- Ag1 Te1 (#12): optB86b-vdW magnetic moment 0.00 Bohr magnetons per atom
- Mo1 Pt3 S8 (#12): vdW-DF-C09 (remark: not the ground state) magnetic moment 0.13 Bohr magnetons per atom
- Mn1 S4 Zn3 (#156): r²SCAN magnetic moment 0.00 Bohr magnetons per atom
- K3 N5 Si3 (#2): HSE06 magnetic moment 0.00 Bohr magnetons per atom
- Fe1 Os1 Y1 (#74): r²SCAN magnetic moment 0.83 Bohr magnetons per atom
- Hf1 O4 Sn1 (#13): r²SCAN+rVV10 magnetic moment 0.00 Bohr magnetons per atom
- Ag1 Cu2 Mn1 Se4 (#121): r²SCAN magnetic moment 0.26 Bohr magnetons per atom
- In2 O5 Ta1 (#7): r²SCAN magnetic moment 0.00 Bohr magnetons per atom
- Cr1 Li1 P2 S7 (#5): r²SCAN+rVV10 magnetic moment 0.00 Bohr magnetons per atom
- zirconium dioxide (#12): r²SCAN0 magnetic moment 0.00 Bohr magnetons per atom
- Br6 Cd1 Cr1 K1 (#149), (0001) in-plane biaxial strain of -0.5%: PBEsol magnetic moment 0.33 Bohr magnetons per atom
- Be2 F8 K1 Mo1 (#148): r²SCAN+U magnetic moment 0.25 Bohr magnetons per atom
- Co7 Ga2 Y3 (#166): r²SCAN magnetic moment 0.00 Bohr magnetons per atom
- Ge1 Mn3 Nb2 (#166): r²SCAN+rVV10 magnetic moment 0.78 Bohr magnetons per atom
- Br2 Fe1 I2 Li1 (#5), (001) in-plane biaxial strain of -1.5%: vdW-DF2 magnetic moment 0.00 Bohr magnetons per atom
- Cd2 O8 Ru3 (#12): HSEsol magnetic moment 0.31 Bohr magnetons per atom